When CaGeF6 (P312) is calculated with DFT (r2SCAN), the formation energy is -3.29 eV/atom.
We ran DFT (r2SCAN) on V2MnRu (Fm-3m) and found that its states at the Fermi level is 0.76 per eV per atom.
When hexagonal Pt2Si3(0001) on monoclinic Al2O3(100) is calculated with r2SCAN+rVV10 (remark: this method failed a lab check: work of separation), the work of separation is 0.60 J/m².
When MgRh2In2 (Imma) is calculated with DFT (r2SCAN), the plasma frequency is 4.54 eV, the rms Fermi velocity is 7.26 ×10⁵ m/s, the resistivity times mean free path is 18.2 ×10⁻¹⁶ Ω m², the lowest plasma frequency is 3.93 eV, the highest plasma frequency is 5.22 eV and the resistivity times mean free path along best axis is 14.3 ×10⁻¹⁶ Ω m².